{"formula": "CaTiCl₅", "sg": "C2/c, No. 15", "xc": "HISS", "conventional cell volume (Z = 4) [Å³]": 757.2, "volume per atom [Å³]": 27.04}
{"formula": "VSn", "sg": "I4/mmm", "xc": "r²SCAN", "unit cell volume [Å³]": 157.0, "number of atoms in the cell": 8}
{"formula": "Zr2Ti3Ru", "sg": "R-3m", "xc": "r²SCAN", "conventional cell volume (hexagonal axes) [Å³]": 327.8, "number of atoms in the cell": 18}
{"formula": "Hf₂VO₆", "sg": "P-3m1, No. 164", "xc": "PBEsol", "volume of the conventional unit cell [Å³]": 90.14, "number of atoms in the cell": 9}
{"formula": "Zn₃PtGa₄", "sg": "P4/mmm, No. 123", "xc": "r²SCAN", "cell volume V [Å³]": 125.6, "number of formula units Z": 1, "volume per atom [Å³]": 15.71}
{"formula": "CSi3", "sg": "P3m1", "xc": "PBEsol", "volume of the conventional unit cell (Z = 2) [Å³]": 116.8}
{"formula": "ScY2AlN4", "sg": "R-3m", "xc": "PET-MAD-S 1.6 (machine-learned potential)", "unit cell volume (hexagonal axes) [Å³]": 292.3, "number of formula units Z": 3, "volume per atom [Å³]": 12.18}
{"formula": "SnP₂S₆", "sg": "R3, No. 146", "xc": "LAK", "unit cell volume (hexagonal axes) [Å³]": 647.7, "number of atoms in the cell": 27}